Simulation summary

When CrMn2Ni (P4/mmm) is calculated with r2SCAN, the imaginary part of the dielectric constant due to interband transitions at 0.5 eV is 35, the imaginary part of the dielectric constant due to interband transitions at 0.75 eV is 23, the imaginary part of the dielectric constant due to interband transitions at 1 eV is 17, the imaginary part of the dielectric constant due to interband transitions at 1.25 eV is 18, the imaginary part of the dielectric constant due to interband transitions at 1.5 eV is 20 and the imaginary part of the dielectric constant due to interband transitions at 2 eV is 15.
We ran r2SCAN on AcNiGa₂ (Cmmm, #65) and found that its imaginary part of the dielectric constant due to interband transitions at 3 eV is 13 and its imaginary part of the dielectric constant due to interband transitions at 5 eV is 7.8.